DFT results

At the TM level, wurtzite BP shows an E_form of -0.39 eV atom⁻¹. When BP (cubic, F-43m) is measured, the formation enthalpy is -29 kcal/mol (295 K, from violet phosphorus).

According to r2SCAN meta-GGA, Sm2Be2GeO7 (P-421m) (at 600 K) has a grain-interior phonon thermal conductivity parallel to a at 100 nm grain size of 2.6 W m⁻¹ K⁻¹, an intragrain lattice thermal conductivity along b for a grain size of 100 nm of 2.6 W m⁻¹ K⁻¹ and a lattice thermal conductivity along the c axis within a single 100 nm grain of 2.4 W m⁻¹ K⁻¹.

At the r2SCAN+U level, tetragonal Cu2Nd2O5 (No. 84) (remark: 4f moments left out) shows a net magnetization of 0.00 Bohr magnetons per atom.

According to r2SCAN meta-GGA, BaPt2Ge2 (I4/mmm) has a reflectance (λ = 450 nm) of 45 %, a reflectance (λ = 550 nm) of 60 %, a reflectance (λ = 633 nm) of 66 % and a reflectance (λ = 650 nm) of 66 %.

According to r2SCAN meta-GGA, cubic PtSr6Ba2 (No. 225) has a Fermi-level DOS projected onto Ba 5d orbitals (per eV per Ba atom) of 1.00, a Fermi-level DOS projected onto Sr 4d orbitals (per eV per Sr atom) of 0.52 and a Fermi-level DOS projected onto Pt 5d orbitals (per eV per Pt atom) of 0.026.

At the GAM level, tetragonal MnCuTlSe2 (No. 119) (remark: not the ground state) shows a largest single-site spin moment (m_max) of 4.282 μB.

At the r2SCAN meta-GGA level, beta-PbTeO3 shows a ⟨V_Bader⟩(Pb) of 22.4 Å3, a ⟨V_Bader⟩(Te) of 19.1 Å3 and a ⟨V_Bader⟩(O) of 14.9 Å3.

At the r2SCAN meta-GGA level, tetragonal RuNi2Sc3 (No. 123) shows a magnitude of the Ru quadrupole coupling constant of 49.7 MHz and a highest-frequency Ru NQR line of 14.9 MHz.

According to r2SCAN meta-GGA, triclinic Al4Zn4Mg3Cu5LiSe16 (No. 1) has a calculated density of 4.60 g/cc, a decomposition energy (negative if stable) of 36 meV/atom and an atomization energy per atom of 3.51 eV atom⁻¹.

According to DD-RSH-CAM with spin-orbit coupling, triclinic SbBO6Te (No. 2) has a calculated excess of the smallest direct bandgap over the fundamental bandgap at the DD-RSH-CAM level of 0.00 eV.

According to r2SCAN meta-GGA, monoclinic Pd3IrZr4 (No. 6) has a reflectance (λ = 450 nm) of 45 %, a reflectance (λ = 550 nm) of 49 %, a reflectance (λ = 633 nm) of 52 % and a reflectance (λ = 650 nm) of 52 %.

At the r2SCAN+U+rVV10 level, blue vitriol (CuSO4·5H2O) shows an E_form of -1.17 eV atom⁻¹. Experiment gives it a formation enthalpy of -2279.7 kJ/mol for CuSO4(H2O)5.

According to DFT-LDA, tetragonal ZnMgLa2N (No. 123) has a lowest ω_opt(Γ) (< 0 if imaginary) of 43.10 cm⁻¹.

At the HSE06 hybrid DFT level, Gd on Cd's site in Cd3BeS4 (P-43m) (remark: 4f levels left out) shows a charge-state transition level (+/0) referenced to the VBM of 2.72 eV and a charge-state transition level (+/0) under the CBM of 0.04 eV.

At the r2SCAN meta-GGA level, Hf2Ni (C2/m) shows a density of states at the Fermi level of 0.86 per eV per atom.

At the DFT-LDA level, trigonal Zr2TiSe3Te3 (No. 156) (constrained to the HfZr2Se3Te3 lattice) shows a DOS within ~0.2 eV of EF of 0.366 states/eV per atom.

According to r2SCAN+D3, melt-quenched amorphous Te47.7Ge29Se14.3Si9 (remark: a learned potential made the glass) has a calculated energy gap excluding band tails of 1.118 eV.

According to r2SCAN meta-GGA, tetragonal InAgSc2 (No. 123) has an EFG Vzz (Sc) of 0.10 ×10²¹ V/m², a ηQ(Sc) of 0.00, a magnitude of the Sc quadrupole coupling constant of 0.512 MHz, a highest-frequency Sc NQR line of 0.110 MHz, an EFG Vzz (Ag) of 3.79 ×10²¹ V/m² and a ηQ(Ag) of 0.00.

According to HSE06 hybrid DFT, trigonal CdPb2Te3 (No. 164) has a mean atomic volume of 32.3 Å³/atom.

At the r2SCAN+rVV10 with HSE06 band edges level, Ni on In's site in KInBr4 (Pnna) (in the growth that favours it most) (remark: further charges may be stable) shows a defect formation energy of the 0 charge state for EF at the valence band edge of 1.85 eV, a defect formation energy of the -1 charge state for EF at the valence band edge of 4.01 eV and a defect formation energy of the -2 charge state for EF at the valence band edge of 8.59 eV.

According to r2SCAN meta-GGA, the Ti 2p level in orthorhombic TiNiTe2 (No. 53) (reference: titanium, in space group 194) has a binding energy with respect to EF of 454.39 eV, a core-level shift (CLS) of 0.59 eV, an initial-state contribution to the core-level shift of 0.65 eV and a core-level shift due to final-state effects of -0.06 eV.

According to r2SCAN meta-GGA, Mg2Pd8Pt3 (P-1) has a Fermi-level DOS projected onto Pd 4d orbitals (per eV per Pd atom) of 1.31 and a Fermi-level DOS projected onto Pt 5d orbitals (per eV per Pt atom) of 1.46.

According to r2SCAN meta-GGA, rhombohedral AuCuF6 (No. 148) has an electron effective mass m* of 1.10 m_e.

At the r2SCAN with spin–orbit coupling level, mobile holes (h⁺) in rhombohedral Al2C3N6 (No. 167) shows a Seebeck coefficient S at room temperature and doping concentration 1e+18 cm⁻³ of 706 μV K⁻¹, a Seebeck coefficient S at room temperature and doping concentration 1e+19 cm⁻³ of 508 μV K⁻¹, a Seebeck coefficient S at room temperature and doping concentration 1e+20 cm⁻³ of 313 μV K⁻¹ and a Seebeck coefficient S at room temperature and doping concentration 1e+21 cm⁻³ of 137 μV K⁻¹.